First-principles data

Compound; Space group; Functional; Logarithmic derivative of the magnetic moment with respect to volume; B [GPa]
Ti4TaMo; C2/m; DFT (r2SCAN); 19.3; 141
Ca2CoRhN2; Pmmm; DFT (r2SCAN); 0.39; 97.7
Ti5VRh6; Immm; DFT (r2SCAN); 2.46; 204
EuPt2As2; P4/nmm; DFT (r2SCAN); 0.04; 119
CoPd4Cu; P4/mmm; DFT (r2SCAN); -0.40; 169
Ti4SnS8; R-3m; DFT (r2SCAN); 13.4; 37.9
Nb2V2CoNi; Amm2; DFT (r2SCAN); 6.90; 194
CaFeN3; Cmcm; DFT (r2SCAN); 1.30; 90.4
FePt3; Cmmm; DFT (r2SCAN); 0.48; 243
EuRhIn; Pnma; DFT (r2SCAN); 0.06; 77.3
Cr2ZrO7; Pnnm; r2SCAN+U; 0.60; 116
TaFe6P4; P-6m2; DFT (r2SCAN); 3.12; 156
Ti4VN4; I4/m; DFT (r2SCAN); 3.62; 228
Hf3Co2Au3; P-62m; DFT (r2SCAN); 3.93; 160
Sr2Ag2RuO6; C2/m; DFT (r2SCAN); -0.50; 51.5
Ba2EuCu3O7; Pmmm; DFT (r2SCAN); 0.16; 120